Simulation summary

FeAl5 in I4/mcm by r2SCAN => ρλ product along the least favorable axis 30.1 ×10⁻¹⁶ Ω m²
Sr2Ir3PdSi4 in No. 115 by r2SCAN => ρλ product along the least favorable axis 51.9 ×10⁻¹⁶ Ω m²
Y6AuSe5 in C2/m by r2SCAN => ρλ product along the least favorable axis 42.3 ×10⁻¹⁶ Ω m²
NbVNi2 in No. 123 by r2SCAN => ρλ product along the least favorable axis 6.86 ×10⁻¹⁶ Ω m²
Nb5VMn4 in No. 123 by r2SCAN => ρλ product along the least favorable axis 23.5 ×10⁻¹⁶ Ω m²
Fe4CoGa in No. 123 by r2SCAN => ρλ product along the least favorable axis 13.4 ×10⁻¹⁶ Ω m², spin polarization of the current 81 %
BaMg2Si in P4/nmm by r2SCAN => ρλ product along the least favorable axis 239 ×10⁻¹⁶ Ω m²
KNa11 in P6/mmm by r2SCAN => ρλ product along the least favorable axis 19.7 ×10⁻¹⁶ Ω m²
Ba5PdN in No. 15 by r2SCAN => ρλ product along the least favorable axis 104 ×10⁻¹⁶ Ω m², spin polarization of the current -2 %
Fe2Ni6Pt in C2/m by r2SCAN => ρλ product along the least favorable axis 11.4 ×10⁻¹⁶ Ω m², spin polarization of the current 76 %
Zr2RhAs in P21/m by r2SCAN => ρλ product along the least favorable axis 20.0 ×10⁻¹⁶ Ω m²
Y2Rh5CuB2 in No. 127 by r2SCAN => ρλ product along the least favorable axis 28.3 ×10⁻¹⁶ Ω m²
BaNiCuSi in No. 164 by r2SCAN => ρλ product along the least favorable axis 92.3 ×10⁻¹⁶ Ω m²
Bi2CoSbO8 in No. 65 by r2SCAN+U => ρλ product along the least favorable axis 112 ×10⁻¹⁶ Ω m²
hexagonal Laves phase NbCr2 by r2SCAN => ρλ product along the least favorable axis 19.3 ×10⁻¹⁶ Ω m²
Ag4Zn in No. 12 by r2SCAN => ρλ product along the least favorable axis 10.2 ×10⁻¹⁶ Ω m²